DFT results

We ran DFT-r2SCAN on Mn4Zn5Ga2 (space group P2/m, #10) and found that its DOS(E_F) is 0.48 per eV per atom.
When Ti2CrGe2 (space group P4/mbm, #127) is calculated with DFT-r2SCAN, the DOS(E_F) is 0.67 per eV per atom.
We ran DFT-r2SCAN on LaScZrIr2 (space group I-4m2, #119) and found that its DOS(E_F) is 0.80 per eV per atom.
We ran DFT-r2SCAN on ScPt2Al2 (space group P2_1/m, #11) and found that its DOS(E_F) is 0.28 per eV per atom.
We ran DFT-r2SCAN on FeNiPt2 (space group P4/mmm, #123) and found that its DOS(E_F) is 0.54 per eV per atom.
When Ag3CrF7 (space group Cmmm, #65) is calculated with r²SCAN+U, the DOS(E_F) is 0.41 per eV per atom.
We ran DFT-r2SCAN on La2Ir5Ga4 (space group Fmmm, #69) and found that its DOS(E_F) is 0.42 per eV per atom.
We ran r²SCAN+rVV10 on BiScS2 (space group P2/c, #13) and found that its DOS(E_F) is 0.13 per eV per atom.
We ran r²SCAN+rVV10 on Ag3TeS4 (space group Pmn2_1, #31) and found that its DOS(E_F) is 0.36 per eV per atom.
When Ag2HgSnTe2S2 (space group Fmm2, #42) is calculated with r²SCAN+rVV10, the DOS(E_F) is 0.015 per eV per atom.
When Sc2HfSe4 (space group Cmmm, #65) is calculated with DFT-r2SCAN, the DOS(E_F) is 0.47 per eV per atom.
We ran r²SCAN+rVV10 on IrNb3S8 (space group C2/m, #12) and found that its DOS(E_F) is 0.26 per eV per atom.